Computed values

Calculations on CaY4In5 in P4/mmm with DFT-r2SCAN yield an elastic stiffness C11 of 65.4 GPa, an elastic stiffness C12 of 51.6 GPa, an elastic stiffness C13 of 48.9 GPa, an elastic stiffness C33 of 68.0 GPa, an elastic stiffness C44 of 45.2 GPa and an elastic stiffness C66 of 47.0 GPa. With r2SCAN+rVV10, we obtain for C10H9BrCuNS in P-1, triclinic an elastic stiffness C45 of 1.0 GPa, an elastic stiffness C46 of 1.1 GPa and an elastic stiffness C56 of -1.3 GPa. With DFT-r2SCAN, we obtain for Zr3Au2Ga4 in C2/m, monoclinic an elastic stiffness C46 of -0.7 GPa. Calculations on Nb3Mo3SnGe in R3, rhombohedral with DFT-r2SCAN yield an elastic stiffness C11 of 348 GPa, an elastic stiffness C12 of 135 GPa, an elastic stiffness C13 of 147 GPa, an elastic stiffness C33 of 332 GPa, an elastic stiffness C44 of 119 GPa and an elastic stiffness C14 of 19.7 GPa. Calculations on Nb6O13 in C2/m with DFT-r2SCAN yield an elastic stiffness C46 of -3.7 GPa. With DFT-r2SCAN, we obtain for Na7Al3O8 in P-1, triclinic an elastic stiffness C44 of 44.8 GPa, an elastic stiffness C55 of 31.6 GPa, an elastic stiffness C66 of 44.6 GPa, an elastic stiffness C14 of -3.5 GPa, an elastic stiffness C15 of -4.6 GPa and an elastic stiffness C16 of 7.8 GPa. With r2SCAN+U, we obtain for Zn2CrWO6 in P21/c an elastic stiffness C11 of 359 GPa, an elastic stiffness C12 of 171 GPa, an elastic stiffness C13 of 130 GPa, an elastic stiffness C22 of 377 GPa, an elastic stiffness C23 of 134 GPa and an elastic stiffness C33 of 353 GPa. With r2SCAN+rVV10, we obtain for Bi4Sb3Te in Pm, monoclinic an elastic stiffness C46 of 14.9 GPa. With DFT-r2SCAN, we obtain for Y4IrSeS2 in P2/m, monoclinic an elastic stiffness C44 of 58.7 GPa, an elastic stiffness C55 of 36.2 GPa, an elastic stiffness C66 of 47.8 GPa, an elastic stiffness C15 of -8.4 GPa, an elastic stiffness C25 of 16.2 GPa and an elastic stiffness C35 of -3.5 GPa. With DFT-r2SCAN, we obtain for VNi4Al5 in P4/mmm, tetragonal an elastic stiffness C11 of 240 GPa, an elastic stiffness C12 of 106 GPa, an elastic stiffness C13 of 126 GPa, an elastic stiffness C33 of 200 GPa, an elastic stiffness C44 of 136 GPa and an elastic stiffness C66 of 103 GPa. With DFT-r2SCAN, we obtain for MgIr4 in I4/m an elastic stiffness C16 of -29.3 GPa. Calculations on Mg4Mo3O12 in Pnma, orthorhombic with r2SCAN+U yield an elastic stiffness C44 of 42.7 GPa, an elastic stiffness C55 of 57.9 GPa and an elastic stiffness C66 of 43.3 GPa. Calculations on Ca3PdGa3Ge2 in P-62m, hexagonal with DFT-r2SCAN yield an elastic stiffness C11 of 113 GPa, an elastic stiffness C12 of 38.3 GPa, an elastic stiffness C13 of 40.9 GPa, an elastic stiffness C33 of 139 GPa and an elastic stiffness C44 of 59.9 GPa. With DFT-r2SCAN, we obtain for Ca6Mg5Al in Immm an elastic stiffness C11 of 61.9 GPa, an elastic stiffness C12 of 23.8 GPa, an elastic stiffness C13 of -0.3 GPa, an elastic stiffness C22 of 37.8 GPa, an elastic stiffness C23 of 24.3 GPa and an elastic stiffness C33 of 60.6 GPa. Calculations on IrZnIn in Pmmm with DFT-r2SCAN yield an elastic stiffness C44 of 22.9 GPa, an elastic stiffness C55 of 63.5 GPa and an elastic stiffness C66 of 62.1 GPa. With r2SCAN+U, we obtain for RbBaMnO4 in Pnma, orthorhombic an elastic stiffness C44 of 14.4 GPa, an elastic stiffness C55 of 26.7 GPa and an elastic stiffness C66 of 27.4 GPa. Calculations on V6O5F19 in Cm with r2SCAN+U+rVV10 yield an elastic stiffness C44 of 28.5 GPa, an elastic stiffness C55 of 33.1 GPa, an elastic stiffness C66 of 27.4 GPa, an elastic stiffness C15 of 14.2 GPa, an elastic stiffness C25 of -0.1 GPa and an elastic stiffness C35 of 16.3 GPa. With DFT-r2SCAN, we obtain for pyrite-type MgSe2 an elastic stiffness C11 of 98.9 GPa, an elastic stiffness C12 of 32.8 GPa and an elastic stiffness C44 of 34.0 GPa. With DFT-r2SCAN, we obtain for Ti3Ni3GeSi2 in P-62m, hexagonal an elastic stiffness C11 of 277 GPa, an elastic stiffness C12 of 125 GPa, an elastic stiffness C13 of 130 GPa, an elastic stiffness C33 of 288 GPa and an elastic stiffness C44 of 129 GPa. With r2SCAN+rVV10, we obtain for ZrNiBi in Cmcm, orthorhombic an elastic stiffness C44 of 19.6 GPa, an elastic stiffness C55 of 37.3 GPa and an elastic stiffness C66 of 3.4 GPa. Calculations on CaNiAl2 in Cmcm, orthorhombic with DFT-r2SCAN yield an elastic stiffness C11 of 151 GPa, an elastic stiffness C12 of 31.8 GPa, an elastic stiffness C13 of 53.6 GPa, an elastic stiffness C22 of 79.7 GPa, an elastic stiffness C23 of 33.0 GPa and an elastic stiffness C33 of 138 GPa. Calculations on C21H28Cl6O3 in P1, triclinic with r2SCAN+rVV10 yield an elastic stiffness C44 of 8.0 GPa, an elastic stiffness C55 of 8.5 GPa, an elastic stiffness C66 of 5.8 GPa, an elastic stiffness C14 of 2.1 GPa, an elastic stiffness C15 of 3.5 GPa and an elastic stiffness C16 of 2.0 GPa. Calculations on Cu4HfTe4 in I-42m, tetragonal with r2SCAN+rVV10 and r2SCAN yield an elastic stiffness C11 of 86.1 GPa, an elastic stiffness C12 of 43.4 GPa, an elastic stiffness C13 of 46.3 GPa, an elastic stiffness C33 of 97.2 GPa, an elastic stiffness C44 of 33.3 GPa and an elastic stiffness C66 of 40.2 GPa. Calculations on CoNiRh2 in I-4m2, tetragonal with DFT-r2SCAN yield an elastic stiffness C11 of 298 GPa, an elastic stiffness C12 of 212 GPa, an elastic stiffness C13 of 176 GPa, an elastic stiffness C33 of 317 GPa, an elastic stiffness C44 of 127 GPa and an elastic stiffness C66 of 144 GPa.